Q: What does DFT (r2SCAN) give for the (100) facet of SrCaTi2O6 (space group Pmc2_1, no. 26) (top layer O, then Ti, from the bulk band edges)?
A: The surface ionization potential is 6.75 eV.

Task: estimate the DFT (r2SCAN) result for the (11-1) facet of AgSnO(AsO4) (space group C2/c, no. 15) (top layer Ag, then O, from the bulk band edges).
Answer: surface ionization potential 6.63 eV

Q: What does DFT (r2SCAN) give for the (110) facet of Ga2GeO5 (space group Pnnm, no. 58)?
A: The surface ionization potential is 7.91 eV.

Task: estimate the r2SCAN+rVV10 result for the (10-11) facet of Ag3VSe3S (space group R3m, no. 160) (top layer a half-occupied layer of Ag, then 2 Se, from the bulk band edges).
Answer: surface ionization potential 4.47 eV

Task: estimate the HLE16 result for a (001) surface slab of CaSn2Te3 (slab thickness ca. 13 Å, Miller indices {110} referred to the underlying cubic lattice).
Answer: ionization potential 5.83 eV

Q: What does r2SCAN+rVV10 give for the (100) surface of NdPO4 (space group I41/amd) (remark: 4f levels left out)?
A: The surface ionization potential is 7.29 eV.

Task: estimate the hybrid DFT (HSE06) result for the (0001) facet of ordered Ga0.5Al1.5O3 (space group R-3, no. 148) (top layer Ga, then 3 O, from the bulk band edges).
Answer: surface ionization potential 7.23 eV

Q: What does r2SCAN+rVV10 give for the (0001) facet of Bi4GeS7 (space group P-3m1, no. 164) (top layer S, then Bi, S and Ge, from the bulk band edges)?
A: The surface ionization potential is 6.19 eV.